Simulation summary

compound	space group	functional	lightness in the CIE L*a*b* color space	CIE 1976 a* coordinate	CIELAB b* (+ yellow, − blue)	chroma C*
hexagonal NbSi₂	-	DFT (r2SCAN)	77	-3	-1	3
Mg₄Ir₂B₃	C2/m	DFT (r2SCAN)	66	5	3	6